formula & space group & method & result \\
\hline
tetragonal lanthanum iron aluminum oxide (La₂FeAlO₆) & P4/mmm & PET-OMat-S (machine-learned potential) & volume of the conventional unit cell (10 atoms) 113.3 Å³ \\
tetragonal RuAl₃ intermetallic & P4/nmm & rev-vdW-DF2 & volume of the conventional unit cell 115.8 Å³; number of atoms in the cell 8 \\
tetragonal Ti₅MoRu₄ intermetallic & P4/mmm & MACE-MPA-0 (machine-learned potential) & volume of the conventional unit cell (10 atoms) 148.2 Å³; volume per atom 14.82 Å³ \\
Ba3Cu3Sc3InO12 & I222 & DFT (r2SCAN) & volume of the conventional unit cell 1206 Å³; number of formula units Z 4; volume per atom 13.71 Å³ \\
tetragonal lead copper telluride (PbCuTe₂) & P4/nmm & DFT (r2SCAN) & volume of the conventional unit cell (8 atoms) 234.3 Å³ \\
β-InSe & P6₃/mmc & PET-MAD-S 1.6+D3(BJ) (machine-learned potential) & volume of the conventional unit cell 235.5 Å³; number of atoms in the cell 8; volume per atom 29.44 Å³ \\
monoclinic K₂CrTe₃O₁₂ & C2/m & DFT (r2SCAN) & volume of the conventional unit cell 502.6 Å³; number of formula units Z 2 \\
trigonal ruthenium arsenide (Ru₃As₂) & P3̄m1 & optB86b-vdW & volume of the conventional unit cell (Z = 1) 76.93 Å³ \\